Calculations on USeS [Pnma] with r2SCAN yield a cell volume V (Z = 4) of 267.6 Å³.
Calculations on BaPt3Ag2 [P6/mmm] with r2SCAN yield a cell volume V of 121.2 Å³, a number of atoms in the cell of 6 and a volume per atom of 20.20 Å³.
Calculations on Li5Cu3S4 [P-43m] with r2SCAN yield a cell volume V (12 atoms) of 172.3 Å³.
Calculations on InScCl6 [C2] with HSE06+D3 yield a cell volume V of 439.5 Å³ and a number of formula units Z of 2.
Calculations on Sr3IrO6 [P21/c] with r2SCAN yield a cell volume V (Z = 2) of 293.6 Å³.
With r2SCAN+rVV10, we obtain for Rb6Ca5In4Cl20 [P1] a cell volume V (35 atoms) of 1129 Å³.
Calculations on K2NiMo2O8 [Cmce] with r2SCAN+U yield a cell volume V of 1752 Å³, a number of atoms in the cell of 104 and a volume per atom of 16.85 Å³.
Calculations on Li10Be2O7 [P-1] with PBE yield a cell volume V (Z = 1) of 159.4 Å³.
With BEEF-vdW, we obtain for Ba2CaO3 [Immm] a cell volume V of 232.6 Å³ and a number of formula units Z of 2.
With r2SCAN+rVV10, we obtain for CaTi3Bi4 [Fmmm] a cell volume V of 1537 Å³ and a number of formula units Z of 8.
Calculations on MgTaN2 [R-3m] with r2SCAN yield a cell volume V (hexagonal axes, Z = 3) of 124.4 Å³.
With HSE06, we obtain for Nb8Tl [Fmmm] a cell volume V (36 atoms) of 658.8 Å³ and a volume per atom of 18.30 Å³.
Calculations on NbW [R-3m] with PET-OMAD-S (machine-learned potential) yield a cell volume V (hexagonal axes, Z = 12) of 396.4 Å³.
Calculations on C5H8O3 [C2/c] with r2SCAN+D3(BJ) yield a cell volume V of 531.9 Å³, a number of formula units Z of 4 and a volume per atom of 8.311 Å³.
With PET-MAD-S 1.6+D3(BJ) (machine-learned potential), we obtain for C18H18Br2N2O2 [P-1] a cell volume V of 425.8 Å³ and a number of formula units Z of 1.
Calculations on γ-CuBr [F-43m] with PBEsol yield a cell volume V (Z = 4) of 175.9 Å³ and a volume per atom of 21.99 Å³.
Calculations on Li4Ru [I4/m] with r2SCAN yield a cell volume V of 142.7 Å³, a number of formula units Z of 2 and a volume per atom of 14.27 Å³.
Calculations on AgP3O8 [C2/m] with PBEsol yield a cell volume V of 295.5 Å³ and a number of formula units Z of 2.
With BEEF-vdW, we obtain for Mg5Y [P4/mmm] a cell volume V (Z = 1) of 145.4 Å³.
Calculations on Zr2FeIn [P4/mmm] with r2SCAN (remark: doubtful: it relaxed to a cell whose proportions differ from the given one's by over 8%) yield a cell volume V of 78.15 Å³ and a number of formula units Z of 1.
With HSE06, we obtain for CuAg7Ge [Imm2] a cell volume V (Z = 2) of 307.1 Å³ and a volume per atom of 17.06 Å³.
With r2SCAN, we obtain for Al3NPSb [Cm] a cell volume V of 222.7 Å³, a number of formula units Z of 2 and a volume per atom of 18.56 Å³.
Calculations on CdZn3Se2STe [Cmm2] with PBE yield a cell volume V of 818.3 Å³ and a number of formula units Z of 4.
Calculations on InGa3TeSeS2 [Cm] with HSE06+D3(BJ) yield a cell volume V of 400.1 Å³ and a number of formula units Z of 2.
Calculations on Pd4Ag2Au3 [Immm] with PBEsol yield a cell volume V (Z = 2) of 283.2 Å³.
With r2SCAN, we obtain for TaNi7As2 [I4/mmm] a cell volume V of 256.0 Å³ and a number of formula units Z of 2.
Calculations on SnAl6 [C2/m] with PET-OMat-S (machine-learned potential) yield a cell volume V (Z = 2) of 260.4 Å³.
With r2SCAN, we obtain for FePt15Zn4 [P4/mmm] a cell volume V of 295.0 Å³ and a number of atoms in the cell of 20.
With PBEsol, we obtain for Ge2Bi2STe4 [Cm] a cell volume V of 546.6 Å³ and a number of formula units Z of 2.
Calculations on Fe2PtNi [Pmmm] with PET-OMat-S (machine-learned potential) yield a cell volume V (4 atoms) of 50.66 Å³.
With r2SCAN, we obtain for Sr6Cr2Ge3WO18 [P-3m1] a cell volume V of 343.8 Å³ and a number of formula units Z of 1.
With HSE06+D3, we obtain for CuBe2GaSe4 [I-42m] a cell volume V of 298.7 Å³ and a number of formula units Z of 2.